Simulation summary

At the DFT-r2SCAN level, SrAuSi₃ [I4mm, no. 107] shows a cell volume of 193.9 Å³ and a number of atoms in the cell of 10. According to DFT-PBE, Sc₂O₃ [R3̄c, no. 167] has a unit cell volume (hexagonal axes, Z = 6) of 356.6 Å³ and a volume per atom of 11.89 Å³. According to MACE-MPA-0 (machine-learned potential), HfFeH₂ [Cmmm, no. 65] has a conventional cell volume (16 atoms) of 139.9 Å³ and a volume per atom of 8.746 Å³. According to DFT-HSE06, RbKGeF6 [P312] has a cell volume V (9 atoms) of 177.5 Å³.